Simulation summary

Calculations on Sr$_{2}$Cu$_{2}$ZrS$_{5}$ in C2/m with r2SCAN meta-GGA yield a Sr root mean square displacement (1D RMSD) at 298 K of 0.114 Å, a Cu root mean square displacement (1D RMSD) at 298 K of 0.112 Å, a Zr root mean square displacement (1D RMSD) at 298 K of 0.091 Å and a S root mean square displacement (1D RMSD) at 298 K of 0.092 Å.

With r2SCAN meta-GGA, we obtain for DyRh4B4 (dysprosium rhodium boride) in P42/nmc a Dy root mean square displacement (1D RMSD) at 298 K of 0.075 Å, a Rh root mean square displacement (1D RMSD) at 298 K of 0.067 Å and a B root mean square displacement (1D RMSD) at 298 K of 0.083 Å.

Calculations on perovskite dysprosium chromite with r2SCAN+U yield a Dy root mean square displacement (1D RMSD) at 298 K of 0.062 Å, a Cr root mean square displacement (1D RMSD) at 298 K of 0.052 Å and an O root mean square displacement (1D RMSD) at 298 K of 0.070 Å.

With r2SCAN meta-GGA, we obtain for BaNb$_{7}$O$_{9}$ in P4/mmm a Ba root mean square displacement (1D RMSD) at 298 K of 0.081 Å, a Nb root mean square displacement (1D RMSD) at 298 K of 0.052 Å and an O root mean square displacement (1D RMSD) at 298 K of 0.069 Å.

With r2SCAN meta-GGA, we obtain for T′-neodymium cuprate a Nd root mean square displacement (1D RMSD) at 298 K of 0.068 Å, a Cu root mean square displacement (1D RMSD) at 298 K of 0.068 Å and an O root mean square displacement (1D RMSD) at 298 K of 0.084 Å.

Calculations on Sm$_{3}$SbO$_{3}$ in C2/m with r2SCAN meta-GGA yield a Sm root mean square displacement (1D RMSD) at 298 K of 0.077 Å, a Sb root mean square displacement (1D RMSD) at 298 K of 0.085 Å and an O root mean square displacement (1D RMSD) at 298 K of 0.088 Å.

Calculations on AlB2-type CrB2 in P6/mmm with r2SCAN meta-GGA yield a Cr root mean square displacement (1D RMSD) at 298 K of 0.055 Å and a B root mean square displacement (1D RMSD) at 298 K of 0.059 Å.

With r2SCAN meta-GGA, we obtain for YAl2N3 in Cmc21 an Y root mean square displacement (1D RMSD) at 298 K of 0.071 Å, an Al root mean square displacement (1D RMSD) at 298 K of 0.061 Å and a N root mean square displacement (1D RMSD) at 298 K of 0.070 Å.

Calculations on YBiO$_{3}$ in C2/c with r2SCAN meta-GGA yield an Y root mean square displacement (1D RMSD) at 298 K of 0.078 Å, a Bi root mean square displacement (1D RMSD) at 298 K of 0.091 Å and an O root mean square displacement (1D RMSD) at 298 K of 0.110 Å.

Calculations on K$_{2}$Co(SeO$_{4}$)$_{2}$·2H$_{2}$O in P$\bar{1}$ with r2SCAN+U yield a K root mean square displacement (1D RMSD) at 298 K of 0.145 Å, a Co root mean square displacement (1D RMSD) at 298 K of 0.102 Å, a H root mean square displacement (1D RMSD) at 298 K of 0.184 Å, a Se root mean square displacement (1D RMSD) at 298 K of 0.104 Å and an O root mean square displacement (1D RMSD) at 298 K of 0.136 Å.

With r2SCAN+rVV10, we obtain for Rb$_{6}$OTe$_{2}$ in P$\bar{3}$m1 a Rb root mean square displacement (1D RMSD) at 298 K of 0.167 Å, an O root mean square displacement (1D RMSD) at 298 K of 0.145 Å and a Te root mean square displacement (1D RMSD) at 298 K of 0.140 Å.

With r2SCAN meta-GGA, we obtain for γ′-trinickel aluminide a Ni root mean square displacement (1D RMSD) at 298 K of 0.065 Å and an Al root mean square displacement (1D RMSD) at 298 K of 0.070 Å.

Calculations on Mg$_{2}$Al$_{2}$Te$_{2}$Se$_{3}$ in P$\bar{3}$m1 with r2SCAN+rVV10 yield a Mg root mean square displacement (1D RMSD) at 298 K of 0.127 Å, an Al root mean square displacement (1D RMSD) at 298 K of 0.113 Å, a Te root mean square displacement (1D RMSD) at 298 K of 0.111 Å and a Se root mean square displacement (1D RMSD) at 298 K of 0.113 Å.

Calculations on YPdGa$_{2}$ in Cmcm with r2SCAN meta-GGA yield an Y root mean square displacement (1D RMSD) at 298 K of 0.082 Å, a Pd root mean square displacement (1D RMSD) at 298 K of 0.083 Å and a Ga root mean square displacement (1D RMSD) at 298 K of 0.087 Å.

With r2SCAN meta-GGA, we obtain for cubic cadmium peroxide a Cd root mean square displacement (1D RMSD) at 298 K of 0.088 Å and an O root mean square displacement (1D RMSD) at 298 K of 0.093 Å.

With r2SCAN meta-GGA, we obtain for Sr5Ga2N4 in Cmce a Sr root mean square displacement (1D RMSD) at 298 K of 0.096 Å, a Ga root mean square displacement (1D RMSD) at 298 K of 0.101 Å and a N root mean square displacement (1D RMSD) at 298 K of 0.093 Å.

Calculations on nickel tungstate (NiWO$_{4}$) in C2/m with r2SCAN+U yield a Ni root mean square displacement (1D RMSD) at 298 K of 0.068 Å, a W root mean square displacement (1D RMSD) at 298 K of 0.060 Å and an O root mean square displacement (1D RMSD) at 298 K of 0.086 Å.

Calculations on Ag$_{2}$TeO$_{5}$ in Cc with r2SCAN meta-GGA yield an Ag root mean square displacement (1D RMSD) at 298 K of 0.107 Å, a Te root mean square displacement (1D RMSD) at 298 K of 0.072 Å and an O root mean square displacement (1D RMSD) at 298 K of 0.112 Å.

Calculations on TlNdSe2 in R-3m with r2SCAN+rVV10 yield a Tl root mean square displacement (1D RMSD) at 298 K of 0.150 Å, a Nd root mean square displacement (1D RMSD) at 298 K of 0.097 Å and a Se root mean square displacement (1D RMSD) at 298 K of 0.102 Å.

Calculations on diuranium oxide phosphate (U$_{2}$O(PO$_{4}$)$_{2}$) in Cmce with r2SCAN+U yield a U root mean square displacement (1D RMSD) at 298 K of 0.071 Å, a P root mean square displacement (1D RMSD) at 298 K of 0.076 Å and an O root mean square displacement (1D RMSD) at 298 K of 0.121 Å.

Calculations on orthorhombic Bi2Se3 in Pnma with r2SCAN+rVV10 yield a Bi root mean square displacement (1D RMSD) at 298 K of 0.127 Å and a Se root mean square displacement (1D RMSD) at 298 K of 0.116 Å.

With r2SCAN meta-GGA, we obtain for TaVC2 in R-3m a Ta root mean square displacement (1D RMSD) at 298 K of 0.050 Å, a V root mean square displacement (1D RMSD) at 298 K of 0.061 Å and a C root mean square displacement (1D RMSD) at 298 K of 0.056 Å.

Calculations on SrPd$_{2}$P$_{2}$ in I4/mmm with r2SCAN meta-GGA yield a Sr root mean square displacement (1D RMSD) at 298 K of 0.082 Å, a Pd root mean square displacement (1D RMSD) at 298 K of 0.109 Å and a P root mean square displacement (1D RMSD) at 298 K of 0.081 Å.

Calculations on orthorhombic BaF2 in Pnma with r2SCAN meta-GGA yield a Ba root mean square displacement (1D RMSD) at 298 K of 0.098 Å and a F root mean square displacement (1D RMSD) at 298 K of 0.126 Å.